First-principles data

Calculations on PtVS$_2$ [P6$_3$/mmc] with DFT-r2SCAN yield a convex hull distance ΔE$_{hull}$ of 128 meV/atom, a cohesive energy E$_c$ of 4.89 eV/atom, a total DOS at the Fermi energy of 0.32 per eV per atom, an unenhanced Sommerfeld coefficient γ of 3.08 mJ/(mol K²), a crystal density of 8.30 g/cm3 and a ΔE$_f$ with SOC of -0.811 eV/atom. In experiments on Ag2ZnGeS4 (phase not stated), the standard entropy is 343.1 J/(mol K) (298.15 K, from equilibrium with GeS, Ge and ZnS, extrapolated from about 500 K, EMF of galvanic cells). Calculations on kesterite Ag2ZnGeS4 [I-4] (temperature: 300) with self-consistent phonons (a learned potential corrected by r²SCAN+rVV10, on DFT's structure as the potential relaxed it when warm) yield a vibrational free energy at 300 K from SCPH with an r2SCAN-corrected potential of -23.0 meV/atom, a lattice vibrational entropy at T = 300 K (SCPH, ML force field corrected to r2SCAN) of 276.0 J/(mol K), a dynamical stabilization temperature (SCPH, r2SCAN-corrected potential) of 0.0 K and a σ^A (300 K, SCPH, r2SCAN-corrected MLIP, no zero-point motion) of 0.28. Calculations on Sc$_6$CuSn$_2$ [P$\bar{6}$2m] with DFT-r2SCAN yield a convex hull distance ΔE$_{hull}$ of 27 meV/atom, a cohesive energy E$_c$ of 4.33 eV/atom, a total DOS at the Fermi energy of 0.63 per eV per atom, an unenhanced Sommerfeld coefficient γ of 13.50 mJ/(mol K²), a crystal density of 4.69 g/cm3 and a ΔE$_f$ with SOC of -0.490 eV/atom. With DFT-r2SCAN, we obtain for Y5Sc4Pt4 [I4/m] a convex hull distance ΔE$_{hull}$ of 53 meV/atom, a cohesive energy E$_c$ of 5.49 eV/atom, a total DOS at the Fermi energy of 1.00 per eV per atom, an unenhanced Sommerfeld coefficient γ of 30.7 mJ/(mol K²), a crystal density of 7.71 g/cm3 and a ΔE$_f$ with SOC of -0.922 eV/atom.